First-principles data

Calculations on Y3Ni2Zn [P4/mmm] with r2SCAN meta-GGA yield a distance to the convex hull of 42 meV/atom, a cohesive energy (E_coh) of 4.19 eV per atom, an electronic density of states at the Fermi level N(E_F) of 0.69 per eV per atom, a band-structure Sommerfeld coefficient γ_band of 9.78 mJ/(mol K²) and a ρ of 6.15 g/cm^3.
Calculations on AuGeS [Amm2] with r2SCAN meta-GGA yield a distance to the convex hull of 92 meV/atom, a cohesive energy (E_coh) of 3.53 eV per atom, an electronic density of states at the Fermi level N(E_F) of 0.36 per eV per atom, a band-structure Sommerfeld coefficient γ_band of 2.55 mJ/(mol K²), a ρ of 7.66 g/cm^3 and a formation energy per atom including spin-orbit coupling of -0.103 eV per atom.
With r2SCAN meta-GGA, we obtain for Ca4MgTa3N8 [R-3m, rhombohedral] a distance to the convex hull of 29 meV/atom, a cohesive energy (E_coh) of 5.94 eV per atom, an electronic density of states at the Fermi level N(E_F) of 0.13 per eV per atom, a band-structure Sommerfeld coefficient γ_band of 5.0 mJ/(mol K²), a ρ of 7.20 g/cm^3 and a formation energy per atom including spin-orbit coupling of -1.419 eV per atom.
With r2SCAN meta-GGA, we obtain for Ag2AuZn2 [C2/m, monoclinic] a distance to the convex hull of 30 meV/atom, a cohesive energy (E_coh) of 2.52 eV per atom, an electronic density of states at the Fermi level N(E_F) of 0.24 per eV per atom, a band-structure Sommerfeld coefficient γ_band of 2.80 mJ/(mol K²), a ρ of 11.28 g/cm^3 and a formation energy per atom including spin-orbit coupling of -0.101 eV per atom.